First-principles data

Formula, Space group, Method, Result
YIrP, P63/mmc, DFT-r2SCAN, energy above the ground-state hull 41 meV/atom; cohesive energy per atom 6.20 eV atom⁻¹; N(EF) 0.57 per eV per atom; bare linear specific-heat coefficient γb 3.99 mJ/(mol K²); calculated density 9.15 g/cm3; formation energy with SOC -1.312 eV atom⁻¹
orthorhombic intermetallic Ba28Al11, Imm2, DFT-r2SCAN, energy above the ground-state hull 24 meV/atom; cohesive energy per atom 2.60 eV atom⁻¹; N(EF) 0.58 per eV per atom; bare linear specific-heat coefficient γb 53.0 mJ/(mol K²); calculated density 3.90 g/cm3
tetragonal intermetallic MnPt6Ga, P4/mmm, DFT-r2SCAN, energy above the ground-state hull 19 meV/atom; cohesive energy per atom 5.50 eV atom⁻¹; N(EF) 0.80 per eV per atom; bare linear specific-heat coefficient γb 15.12 mJ/(mol K²); calculated density 17.98 g/cm3; formation energy with SOC -0.452 eV atom⁻¹
Ca5Au3, I4/mcm, DFT-r2SCAN, energy above the ground-state hull 0.0 meV/atom; cohesive energy per atom 3.30 eV atom⁻¹; N(EF) 0.56 per eV per atom; bare linear specific-heat coefficient γb 10.56 mJ/(mol K²); calculated density 5.92 g/cm3; formation energy with SOC -0.725 eV atom⁻¹
hexagonal intermetallic La6PdZn2, P-62m, DFT-r2SCAN, energy above the ground-state hull 52 meV/atom; cohesive energy per atom 3.71 eV atom⁻¹; N(EF) 0.95 per eV per atom; bare linear specific-heat coefficient γb 20.07 mJ/(mol K²); calculated density 6.75 g/cm3
monoclinic intermetallic Mg5AgAl, C2/c, DFT-r2SCAN, energy above the ground-state hull 70 meV/atom; cohesive energy per atom 2.16 eV atom⁻¹; N(EF) 0.37 per eV per atom; bare linear specific-heat coefficient γb 6.09 mJ/(mol K²); calculated density 2.94 g/cm3
orthorhombic intermetallic PtCuZn2, Pmmn, DFT-r2SCAN, energy above the ground-state hull 0.0 meV/atom; cohesive energy per atom 3.53 eV atom⁻¹; N(EF) 0.31 per eV per atom; bare linear specific-heat coefficient γb 2.92 mJ/(mol K²); calculated density 12.04 g/cm3; formation energy with SOC -0.380 eV atom⁻¹
orthorhombic intermetallic Ti2NbAl3, Cmmm, DFT-r2SCAN, energy above the ground-state hull 2 meV/atom; cohesive energy per atom 4.86 eV atom⁻¹; N(EF) 0.60 per eV per atom; bare linear specific-heat coefficient γb 8.52 mJ/(mol K²); calculated density 4.60 g/cm3
monoclinic intermetallic La2Ni2Al, C2/c, DFT-r2SCAN, energy above the ground-state hull 15 meV/atom; cohesive energy per atom 4.56 eV atom⁻¹; N(EF) 0.70 per eV per atom; bare linear specific-heat coefficient γb 8.20 mJ/(mol K²); calculated density 6.73 g/cm3
cubic lutetium osmium germanide Lu4Os7Ge6, Im-3m, DFT-r2SCAN, energy above the ground-state hull 16 meV/atom; cohesive energy per atom 6.19 eV atom⁻¹; N(EF) 0.83 per eV per atom; bare linear specific-heat coefficient γb 33.5 mJ/(mol K²); calculated density 14.58 g/cm3; formation energy with SOC -0.471 eV atom⁻¹
trigonal calcium yttrium platinum phosphide CaYPt2P2, P-3m1, DFT-r2SCAN, energy above the ground-state hull 1 meV/atom; cohesive energy per atom 5.46 eV atom⁻¹; N(EF) 0.17 per eV per atom; bare linear specific-heat coefficient γb 2.46 mJ/(mol K²); calculated density 8.26 g/cm3; formation energy with SOC -1.389 eV atom⁻¹
orthorhombic tantalum chromium boride TaCrB4, Immm, DFT-r2SCAN, energy above the ground-state hull 51 meV/atom; cohesive energy per atom 6.55 eV atom⁻¹; N(EF) 0.23 per eV per atom; bare linear specific-heat coefficient γb 3.18 mJ/(mol K²); calculated density 8.82 g/cm3; formation energy with SOC -0.511 eV atom⁻¹
Sc3AlN, Pm-3m, DFT-r2SCAN, energy above the ground-state hull 0.0 meV/atom; cohesive energy per atom 5.29 eV atom⁻¹; N(EF) 0.48 per eV per atom; bare linear specific-heat coefficient γb 5.70 mJ/(mol K²); calculated density 3.42 g/cm3
hexagonal scandium palladium zinc germanide Sc3PdZn3Ge2, P-62m, DFT-r2SCAN, energy above the ground-state hull 0.0 meV/atom; cohesive energy per atom 3.92 eV atom⁻¹; N(EF) 0.34 per eV per atom; bare linear specific-heat coefficient γb 7.20 mJ/(mol K²); calculated density 6.27 g/cm3
tetragonal intermetallic TaVSn, I4mm, DFT-r2SCAN, energy above the ground-state hull 94 meV/atom; cohesive energy per atom 5.32 eV atom⁻¹; N(EF) 0.39 per eV per atom; bare linear specific-heat coefficient γb 2.76 mJ/(mol K²); calculated density 11.15 g/cm3; formation energy with SOC -0.030 eV atom⁻¹
CoNiZn4, Cmmm, DFT-r2SCAN, energy above the ground-state hull 101 meV/atom; cohesive energy per atom 2.60 eV atom⁻¹; N(EF) 0.42 per eV per atom; bare linear specific-heat coefficient γb 6.00 mJ/(mol K²); calculated density 7.20 g/cm3